Simulation summary

Y₂Ge₂O₇ (yttrium digermanate) in P4₃2₁2 by r²SCAN -> volume of the conventional unit cell (Z = 4) 576.4 Å³, volume per atom 13.10 Å³
ZrAuAl in F4̄3m by LAK -> volume of the conventional unit cell (Z = 4) 255.8 Å³, volume per atom 21.32 Å³
HfWN₂ in P6̄ by GGA-PBEsol -> volume of the conventional unit cell (12 atoms) 135.5 Å³
V3CrO8 in Cmmm by MACE-MPA-0 (machine-learned potential) -> volume of the conventional unit cell 245.5 Å³, number of formula units Z 2
Ga3Al2As2Sb3 in R3m by SCAN+rVV10 -> volume of the conventional unit cell (hexagonal axes) 782.2 Å³, number of formula units Z 3
Sc₆Al₂O in Fm3̄m by r2SCAN+rVV10 -> volume of the conventional unit cell 683.1 Å³, number of formula units Z 4, volume per atom 18.97 Å³
beta-iron monoboride by HSE -> volume of the conventional unit cell 70.80 Å³, number of atoms in the cell 8, volume per atom 8.850 Å³
ReMoSe4 in P-6m2 by rev-vdW-DF2 -> volume of the conventional unit cell (6 atoms) 121.7 Å³, volume per atom 20.29 Å³
Ga₃As₂Sb in I4̄m2 by PBE+D3 -> volume of the conventional unit cell (Z = 2) 305.4 Å³
La₅HgTe₄ in I4/m by r2SCAN+rVV10 -> volume of the conventional unit cell 672.2 Å³, number of formula units Z 2, volume per atom 33.61 Å³
Sr2CrRuO6 in R-3 by r²SCAN -> volume of the conventional unit cell (hexagonal axes) 351.3 Å³, number of formula units Z 3
FePt (iron platinum) in P4/nmm by TM -> volume of the conventional unit cell (Z = 2) 54.03 Å³
Ag₃V₄S₈ in Cm by r²SCAN -> volume of the conventional unit cell 559.8 Å³, number of atoms in the cell 30
Ti4AlN3 in P63/mmc by PET-MAD-S 1.6 (machine-learned potential) -> volume of the conventional unit cell 180.7 Å³, number of atoms in the cell 16
FePdPt₃ in P1̄ by GGA-PBEsol -> volume of the conventional unit cell 143.5 Å³, number of atoms in the cell 10
Ca₃RuInP₄ in P2₁/m by r²SCAN -> volume of the conventional unit cell 394.2 Å³, number of formula units Z 2